Calculated properties

* RuGa3 (No. 136), gallium-site tin, site 8j at 0.35 0.35 0.27, in the growth that favours it most: r2SCAN with HSE06 band edges ΔE_f(q = +1) with the Fermi energy at the VBM -0.08 eV, ΔE_f(q = 0) with the Fermi energy at the VBM 0.62 eV, ΔE_f(q = -1) with the Fermi energy at the VBM 1.19 eV
* Cu2CdSiTeSe3 (No. 8), hydrogen interstitial, in the growth that favours it most: r2SCAN with HSE06 band edges ΔE_f(q = +1) with the Fermi energy at the VBM 1.08 eV, ΔE_f(q = -1) with the Fermi energy at the VBM 2.40 eV
* Na2CaZrSi2O7F2 (P21/c), Si vacancy, site 4e at 0.35 0.62 0.83, in the growth that favours it most: r2SCAN with HSE06 band edges (remark: further charges may be stable) ΔE_f(q = +4) with the Fermi energy at the VBM 2.62 eV, ΔE_f(q = +3) with the Fermi energy at the VBM 2.27 eV, ΔE_f(q = +2) with the Fermi energy at the VBM 2.97 eV, ΔE_f(q = +1) with the Fermi energy at the VBM 4.11 eV, ΔE_f(q = 0) with the Fermi energy at the VBM 6.28 eV, ΔE_f(q = -1) with the Fermi energy at the VBM 9.05 eV
* orthorhombic Sb2Se3 (Pnma), Se vacancy, site 4c at 0.21 0.25 0.31, in the growth that favours it most: r2SCAN+rVV10 with HSE06 band edges (remark: further charges may be stable) ΔE_f(q = +2) with the Fermi energy at the VBM -0.66 eV, ΔE_f(q = 0) with the Fermi energy at the VBM 1.15 eV
* YCuTe2 (No. 156), yttrium-site holmium, in the growth that favours it most: r2SCAN+rVV10 with HSE06 band edges ΔE_f(q = 0) with the Fermi energy at the VBM 0.05 eV
* BaAu2SnS4 (No. 20), tin antisite on the barium site, in the growth that favours it most: r2SCAN+rVV10 with HSE06 band edges (remark: further charges may be stable) ΔE_f(q = 0) with the Fermi energy at the VBM 1.00 eV
* Cs2Ba3Cu2Sb2S10 (C2/m), interstitial H, in the growth that favours it most: r2SCAN+rVV10 with HSE06 band edges ΔE_f(q = +1) with the Fermi energy at the VBM 0.41 eV, ΔE_f(q = -1) with the Fermi energy at the VBM 2.32 eV
* Sc2TeSe2 (No. 71), tellurium-site fluorine, in the growth that favours it most: r2SCAN+rVV10 with HSE06 band edges ΔE_f(q = +1) with the Fermi energy at the VBM 0.39 eV, ΔE_f(q = 0) with the Fermi energy at the VBM 1.71 eV
* Cu3AsS4 (I-42m), Cu on As's site, in the growth that favours it most: r2SCAN with HSE06 band edges ΔE_f(q = -2) with the Fermi energy at the VBM 1.55 eV
* AgZn2InTe4 (I-42m), Zn on In's site, in the growth that favours it most: r2SCAN+rVV10 with HSE06 band edges ΔE_f(q = +1) with the Fermi energy at the VBM 1.31 eV, ΔE_f(q = 0) with the Fermi energy at the VBM 0.70 eV, ΔE_f(q = -1) with the Fermi energy at the VBM 0.76 eV
* BiSnBS4 (P21), In on Sn's site, in the growth that favours it most: r2SCAN+rVV10 with HSE06 band edges (remark: further charges may be stable) ΔE_f(q = +1) with the Fermi energy at the VBM 0.04 eV, ΔE_f(q = -1) with the Fermi energy at the VBM 1.96 eV
* CuInHfS4 (No. 74), hafnium-site aluminum, in the growth that favours it most: r2SCAN with HSE06 band edges ΔE_f(q = 0) with the Fermi energy at the VBM 1.10 eV, ΔE_f(q = -1) with the Fermi energy at the VBM 1.12 eV
* ordered Mg0.5Zn0.5O (No. 156), zinc-site aluminum, in the growth that favours it most: r2SCAN with HSE06 band edges (remark: further charges may be stable) ΔE_f(q = +1) with the Fermi energy at the VBM -2.60 eV, ΔE_f(q = 0) with the Fermi energy at the VBM 0.86 eV
* ZnBeSi2N4 (I-4), Li on Be's site, in the growth that favours it most: r2SCAN with HSE06 band edges (remark: further charges may be stable) ΔE_f(q = 0) with the Fermi energy at the VBM 2.32 eV, ΔE_f(q = -1) with the Fermi energy at the VBM 3.26 eV
* Mg4TiN4 (No. 2), nitrogen-site carbon, site 2i at 0.49 0.81 0.89, in the growth that favours it most: r2SCAN with HSE06 band edges ΔE_f(q = 0) with the Fermi energy at the VBM 2.19 eV, ΔE_f(q = -1) with the Fermi energy at the VBM 3.56 eV
* hexagonal barium aluminate (No. 173), barium self-interstitial, in the growth that favours it most: r2SCAN with HSE06 band edges (remark: further charges may be stable) ΔE_f(q = +2) with the Fermi energy at the VBM -6.78 eV